Calculated properties

[r2SCAN + spin-orbit coupling] potassium trifluoromethoxide in #14: valence-band spin splitting = 0.00 meV, valence-band spin-splitting strength αv = 0.00 eV Å, energy separation of the spin-split conduction bands = 0.00 meV, spin-splitting parameter α of the conduction band = 0.00 eV Å
[r2SCAN + spin-orbit coupling] C6H6N2S in #14: valence-band spin splitting = 0.00 meV, valence-band spin-splitting strength αv = 0.00 eV Å, energy separation of the spin-split conduction bands = 0.00 meV, spin-splitting parameter α of the conduction band = 0.00 eV Å
[r2SCAN + spin-orbit coupling] CaHfTi2O7 in #2: valence-band spin splitting = 0.00 meV, valence-band spin-splitting strength αv = 0.00 eV Å, energy separation of the spin-split conduction bands = 0.00 meV, spin-splitting parameter α of the conduction band = 0.00 eV Å
[r2SCAN + spin-orbit coupling] Tl3Zn2F7 in #139: valence-band spin splitting = 0.00 meV, valence-band spin-splitting strength αv = 0.00 eV Å, energy separation of the spin-split conduction bands = 0.00 meV, spin-splitting parameter α of the conduction band = 0.00 eV Å
[r2SCAN + spin-orbit coupling] Na4Y3ScO8 in R-3m: valence-band spin splitting = 0.00 meV, valence-band spin-splitting strength αv = 0.00 eV Å, energy separation of the spin-split conduction bands = 0.00 meV, spin-splitting parameter α of the conduction band = 0.00 eV Å
[r2SCAN + spin-orbit coupling] Rb3TaCl2F6 in #12: valence-band spin splitting = 0.00 meV, valence-band spin-splitting strength αv = 0.00 eV Å, conduction-band split-off energy = 0.47 eV, energy separation of the spin-split conduction bands = 0.00 meV, spin-splitting parameter α of the conduction band = 0.00 eV Å
[r2SCAN + spin-orbit coupling] CsRhMo2O8 in #12: valence-band spin splitting = 0.00 meV, valence-band spin-splitting strength αv = 0.00 eV Å, energy separation of the spin-split conduction bands = 0.00 meV, spin-splitting parameter α of the conduction band = 0.00 eV Å
[r2SCAN + spin-orbit coupling] Rb2SrCeO4 in P2/m: valence-band spin splitting = 0.00 meV, valence-band spin-splitting strength αv = 0.00 eV Å, energy separation of the spin-split conduction bands = 0.00 meV, spin-splitting parameter α of the conduction band = 0.00 eV Å
[r2SCAN + spin-orbit coupling] Ba3(CO3)Cl4 in Pnma: valence-band spin splitting = 0.00 meV, valence-band spin-splitting strength αv = 0.00 eV Å, energy separation of the spin-split conduction bands = 0.00 meV, spin-splitting parameter α of the conduction band = 0.00 eV Å
[r2SCAN + spin-orbit coupling] Mg2CdTeSe2 in #36: valence-band spin splitting = 0.00 meV, valence-band spin-splitting strength αv = 0.06 eV Å, energy separation of the spin-split conduction bands = 0.00 meV, spin-splitting parameter α of the conduction band = 0.06 eV Å
[r2SCAN + spin-orbit coupling] RbCdRhF6 in #74: valence-band spin splitting = 0.00 meV, valence-band spin-splitting strength αv = 0.00 eV Å, energy separation of the spin-split conduction bands = 0.00 meV, spin-splitting parameter α of the conduction band = 0.00 eV Å
[r2SCAN + spin-orbit coupling] BaAlPaO5 in #15: valence-band spin splitting = 0.00 meV, valence-band spin-splitting strength αv = 0.00 eV Å, energy separation of the spin-split conduction bands = 0.00 meV, spin-splitting parameter α of the conduction band = 0.00 eV Å
[r2SCAN + spin-orbit coupling] PbPdF4 in I4/mcm: valence-band spin splitting = 0.00 meV, valence-band spin-splitting strength αv = 0.00 eV Å, energy separation of the spin-split conduction bands = 0.00 meV, spin-splitting parameter α of the conduction band = 0.00 eV Å
[r2SCAN + spin-orbit coupling] Rb2CaThO4 in #10: valence-band spin splitting = 0.00 meV, valence-band spin-splitting strength αv = 0.00 eV Å, energy separation of the spin-split conduction bands = 0.00 meV, spin-splitting parameter α of the conduction band = 0.00 eV Å
[r2SCAN + spin-orbit coupling] CdBe2F6 in #15: valence-band spin splitting = 0.00 meV, valence-band spin-splitting strength αv = 0.00 eV Å, energy separation of the spin-split conduction bands = 0.00 meV, spin-splitting parameter α of the conduction band = 0.00 eV Å
[r2SCAN + spin-orbit coupling] silver fluorosilicate in #12: valence-band spin splitting = 0.00 meV, valence-band spin-splitting strength αv = 0.00 eV Å, energy separation of the spin-split conduction bands = 0.00 meV, spin-splitting parameter α of the conduction band = 0.00 eV Å